Calculated properties

Crystal & Symmetry & Method & Result \\
\hline
Mg8Pd2Sn & C2/m & r2SCAN meta-GGA & minimum Mg–Pd interatomic distance 2.59 Å; minimum Mg–Sn interatomic distance 3.01 Å \\
CrTiGeO6 & P42nm & r2SCAN+U & electric field gradient V$_{zz}$ at Cr -9.28 ×10²¹ V/m²; EFG asymmetry (Cr) 0.24; Cr quadrupolar coupling constant C$_Q$ (absolute value) 33.6 MHz; highest-frequency Cr NQR line 17.0 MHz; electric field gradient V$_{zz}$ at Ti 2.33 ×10²¹ V/m²; EFG asymmetry (Ti) 0.04 \\